Simulation summary

Within r²SCAN, orthorhombic Sc2S3 (space group No. 62) is found to have an energy above hull (E_hull) of 93 meV/atom, an E_coh of 5.49 eV/atom and a ρ of 3.11 g cm⁻³. Experimentally, Sc2S3 (Fddd) has a cohesive energy of 5.71 eV per atom (heats of formation). Experimentally, Sc2S3 (orthorhombic, Fddd) has a density of 2.96 g/cm³ (powder, x-ray diffraction). Within SOGGA, Na2CdSTe (space group P3m1) is found to have a Debye temperature from elastic constants of 213.4 K. tetragonal BeO (space group No. 136) (-1.2% equibiaxial strain in (001)) was studied in Tersoff (force field), where its ΔE vs. the undeformed cell equals 4.370 meV/atom and its average in-plane normal stress (+ tensile, − compressive) equals -7.481 GPa. Within rVV10, monoclinic C2H8MgN2O4S2 (space group No. 14) is found to have an electron band mass of 0.71 m0. orthorhombic LaTeCl (space group No. 62) was studied in r2SCAN+rVV10, where its energy above hull (E_hull) equals 0.0 meV/atom, its E_coh equals 5.05 eV/atom, its ρ equals 5.92 g cm⁻³ and its energy of formation including the spin-orbit interaction equals -2.363 eV/atom. fassinaite (Pb2CO6S2) was studied in r2SCAN shifted to the HSE06 gap, where its RI at 589 nm (along a) equals 2.05, its nb(589 nm) equals 2.19 and its refractive index along the c axis at 589 nm equals 2.17. triclinic C20H15N2OP (space group No. 2) was studied in r2SCAN+rVV10, where its principal EFG component Vzz at the P site equals -1.54 ×10²¹ V/m², its ηQ(P) equals 0.90, its principal EFG component Vzz at the O site equals 8.28 ×10²¹ V/m², its ηQ(O) equals 0.07, its unsigned quadrupole coupling constant (QCC) of O equals 5.13 MHz and its highest nuclear quadrupole resonance frequency of oxygen equals 1.54 MHz. Within r²SCAN, orthorhombic Yb8Si11 (space group No. 44) is found to have an Yb 5d orbital occupancy per atom of 2.0, an occupied Yb 5d band center relative to the Fermi level of -3.37 eV, an Yb 4f orbital occupancy per atom of 13.7, an occupied Yb 4f band center relative to the Fermi level of -0.34 eV, a Si 3p orbital occupancy per atom of 2.8 and an occupied Si 3p band center relative to the Fermi level of -3.27 eV. Within r²SCAN, ZnPb2HgS4 (space group P-42m) is found to have a lowest Γ-point phonon frequency excluding acoustic modes (imaginary reported as negative) of 29.33 cm^-1. Within r²SCAN, monoclinic KH3FPO4 (space group No. 14) (remark: without LO-TO splitting) is found to have a highest-frequency Γ mode without LO–TO splitting of 3035 cm^-1. monoclinic ScAl3N4(010) [wurtzite (11-20)] with a rhombohedral Bi4Se3(0001) overlayer was studied in r2SCAN+rVV10, where its shortest interfacial contact distance equals 2.17 angstrom and its interface dipole equals 0.55 eV. trigonal ZnCuAgF6 (space group No. 163) was studied in r²SCAN, where its in-plane (ab) hole effective mass equals 3.7 m0 and its hole eff. mass (c direction) equals 3.0 m0. Ti4TaN5 (space group R3m) was studied in r²SCAN, where its ρ equals 7.54 g cm⁻³, its energy relative to competing phases equals 18 meV/atom, its E_coh equals 6.87 eV/atom and its density of states at the Fermi energy equals 0.35 per eV per atom. Within r²SCAN, monoclinic Au6Pd2Hf (space group No. 12) is found to have an interband part of Im ε(ω) at a photon energy of 3 eV of 15 and an interband part of Im ε(ω) at a photon energy of 5 eV of 6.6. tetragonal Ba3Sb2 (space group No. 122) was studied in r2SCAN+rVV10, where its E_f equals -1.30 eV/atom. When Ba3Sb2 (phase not stated) is measured, the formation enthalpy is -175 kcal/mol (298 K). As in place of Ge or Si at the interface of SiO2 on Si0.5Ge0.5(001) (1.62×10¹⁴ per cm²) was studied in r²SCAN (remark: energies inside the oxide are probably several eV too high; an idealized interface; this method failed its lab check), where its relative energy E_rel at the silicon site in the 1st atomic plane of Si0.5Ge0.5 (main interface site taken as zero) equals 3.01 eV, its E_rel (Si site, SiO2 interior, main interface site = 0) equals 6.25 eV and its E_rel (O site, SiO2 interior, main interface site = 0) equals 0.77 eV. tetragonal Co2CaO4 (space group No. 88) was studied in r2SCAN+U, where its electron band mass equals 3.50 m0. monoclinic N2H8CsAgZn4F12 (space group No. 6) was studied in derived from HSE06, and from the study of self-trapping (r2SCAN, with the carrier's self-interaction removed), with any spin-orbit correction, where its computed Eg (incl. any SOC shift) − STH level depth equals 0.96 eV. Within r2SCAN+rVV10, monoclinic Bi2SbSe4 (space group No. 12) is found to have an unscreened free-carrier plasma energy ħω_p of 2.66 eV, a minimum Drude plasma frequency over polarization directions of 1.41 eV, a lowest plasmon energy of 16.55 eV, a solar energy absorption of an opaque layer of 52 %, a luminous transmittance T_lum for a 10 nm thin film of 21 % and a spectral width of the indefinite-permittivity range of 0.09 eV. Within r²SCAN, lithium diffusing interstitially in monoclinic ZnGaInO4 (space group No. 10) (ordered crystalline, q = +1) is found to have a barrier to migration in the [0 1 0] direction of 0.35 eV, an upper bound on the migration barrier in the (0 0 1) plane of 0.53 eV and an upper bound on the 3D migration barrier of 2.68 eV. Within r2SCAN+SOC, positive charge carriers (holes) in tetragonal Sr3GeO5 (space group No. 130) is found to have a maximum PF/τ at 300 K of 44 ×10¹⁰ W/(m K² s), a maximum PF/τ at 600 K of 56 ×10¹⁰ W/(m K² s) and a maximum PF/τ at 900 K of 58 ×10¹⁰ W/(m K² s). rhombohedral UCsF6 (space group No. 148) was studied in SevenNet-0 (machine-learned potential), where its shear modulus (VRH average) equals 10.15 GPa, its E_VRH equals 25.43 GPa, its second-order elastic constant C11 equals 48.84 GPa, its second-order elastic constant C12 equals 16.90 GPa, its second-order elastic constant C13 equals 5.91 GPa and its second-order elastic constant C33 equals 19.31 GPa. trigonal Zr12Hf9N22 (space group No. 164) was studied in r²SCAN, where its ρ equals 9.69 g cm⁻³, its energy relative to competing phases equals 43 meV/atom, its E_coh equals 7.28 eV/atom and its density of states at the Fermi energy equals 0.14 per eV per atom. Within PET-OMat-S (machine-learned potential), La4Au3Li (space group P4/mmm) is found to have a lowest Γ-point phonon frequency excluding acoustic modes (imaginary reported as negative) of 25.64 cm^-1.